Calculated properties

crystal  symmetry  case  theory  result  experimental value
Nb  -  pressure: 4 GPa  DFT (PBEsol)  lattice constant a 3.248 Å; density 9.004 g/cm3; ⟨d_NN⟩ 2.813 Å; distance from niobium to the closest atom in its first coordination shell 2.813 Å; longest center-to-vertex distance in the Nb coordination polyhedron 2.813 Å; ΔV/V -2.037 %  Nb (Im-3m) at ambient pressure: density 8.6 g/cm³ (fibre); Nb (bcc, Im-3m) at ambient pressure: a = 3.294 Å (293 K, X-ray diffraction)
GaBP₂  P3m1  biaxial ε_∥ = +1%, (0001) plane  DFT (PBEsol)  lattice constant a 3.522 Å; lattice constant c 5.892 Å; density 3.739 g/cm3; ⟨d_NN⟩ 2.082 Å; distance from gallium to the closest atom in its first coordination shell 2.256 Å; longest center-to-vertex distance in the Ga coordination polyhedron 2.335 Å  -
HfZr₂Nb₂N₅  Immm  biaxial ε_∥ = +3%, (001) plane  DFT (PBEsol)  lattice constant a 3.242 Å; lattice parameter b 4.611 Å; lattice constant c 15.49 Å; density 8.848 g/cm3; ⟨d_NN⟩ 2.226 Å; distance from niobium to the closest atom in its first coordination shell 2.199 Å  -
Cu  -  pressure: 1.5 GPa  DFT (PBEsol)  lattice constant a 3.554 Å; density 9.402 g/cm3; ⟨d_NN⟩ 2.513 Å; distance from copper to the closest atom in its first coordination shell 2.513 Å; longest center-to-vertex distance in the Cu coordination polyhedron 2.513 Å; ΔV/V -0.856 %  Cu (cubic, Fm-3m) at ambient pressure: a = 3.61 Å, density 8.96 g/cm³ (298 K)